Calculated properties

Task: estimate the r2SCAN+D4 result for Mg5AsP7 [Cm, #8] (remark: doubtful).
Answer: orientationally averaged electronic relative permittivity εr,∞ 10.75 and orientationally averaged refractive index in the long-wavelength limit 3.278

Q: What does DFT (PBEsol) give for PbTa2O6 (lead tantalum oxide) [P4/mmm, #123]?
A: The orientationally averaged electronic relative permittivity εr,∞ is 6.126, the orientationally averaged refractive index in the long-wavelength limit is 2.475 and the signed birefringence (nε − nω) is -0.068.